DFT results

According to r²SCAN, defect chalcopyrite HgGa2S4 (I-4) has an electronic permittivity behind the polarons of 6.06, a static permittivity behind the polarons of 11.2 and a mean energy of the longitudinal polar phonons of 27 meV.